Calculated properties

Task: estimate the DFT-PBE result for cubic Ta2Zr (Fd-3m).
Answer: unit-cell volume 488.5 Å³, number of atoms in the cell 24 and volume per atom 20.35 Å³

Task: estimate the AM05 result for cubic TiScSrBaO6 (F-43m).
Answer: unit-cell volume (Z = 4) 523.9 Å³

Q: What does HSEsol give for tetragonal Cd16Hg7Mg7Tl2S32 (P-42m)?
A: The unit-cell volume is 1571 Å³ and the number of formula units Z is 1.

Q: What does DFT-r2SCAN give for tetragonal zinc telluride (P42/mnm)?
A: The unit-cell volume (8 atoms) is 240.7 Å³.

Q: What does PET-OMAD-S (machine-learned potential) give for beta-Si3N4 (P63/m)?
A: The unit-cell volume is 146.9 Å³ and the number of formula units Z is 2.

Q: What does DFT-PBEsol give for zinc oxide?
A: The unit-cell volume (4 atoms) is 47.43 Å³.

Q: What does r2SCAN+D3(BJ)-ATM+SOC give for hexagonal Sc2CSe (P63/mmc)?
A: The unit-cell volume (8 atoms) is 129.5 Å³ and the volume per atom is 16.19 Å³.

Task: estimate the DFT-r2SCAN result for monoclinic ordered Ga0.5Al0.5AsSb2 (Cm).
Answer: unit-cell volume 409.3 Å³, number of atoms in the cell 16 and volume per atom 25.58 Å³

Task: estimate the DFT (LDA) result for hexagonal aluminum diboride (P6/mmm).
Answer: unit-cell volume (3 atoms) 24.78 Å³ and volume per atom 8.259 Å³

Task: estimate the MACE-MPA-0 (machine-learned potential) result for monoclinic Zn2SSe (Cm).
Answer: unit-cell volume 352.2 Å³, number of formula units Z 4 and volume per atom 22.01 Å³

Task: estimate the vdW-DF3-opt1 result for cubic SnMg6SiNF (F-43m).
Answer: unit-cell volume (40 atoms) 655.4 Å³

Task: estimate the PBEsol+SOC result for hexagonal ordered NaCdGe0.5Sn0.5 (P-6m2).
Answer: unit-cell volume (6 atoms) 137.6 Å³

Task: estimate the HSE06+D3 result for orthorhombic Zn4Se2I3Br (Pmm2).
Answer: unit-cell volume 284.4 Å³ and number of formula units Z 1

Task: estimate the PBE+D3(BJ) result for trigonal Mo3NbS4Se4 (P3m1).
Answer: unit-cell volume 224.6 Å³ and number of atoms in the cell 12

Task: estimate the DFT (LDA) result for CaMoO4 (P2/c).
Answer: unit-cell volume 144.4 Å³, number of atoms in the cell 12 and volume per atom 12.03 Å³

Q: What does DFT-r2SCAN give for CsRb2As (Fm-3m)?
A: The unit-cell volume is 626.2 Å³ and the number of atoms in the cell is 16.